crystal  space group  method  heat capacity C_v at 50 K [J/(mol K)]  heat capacity C_v at 100 K [J/(mol K)]  heat capacity C_v at 200 K [J/(mol K)]  heat capacity C_v at 298 K [J/(mol K)]  heat capacity C_v at 600 K [J/(mol K)]  heat capacity C_v at 1000 K [J/(mol K)]
MnCo2Ga3  #123  DFT (r2SCAN)  30.0  87.0  129.0  139.8  147.0  148.8
IrTe6Cl3  #167  r2SCAN+rVV10  106  189  231  241  247  249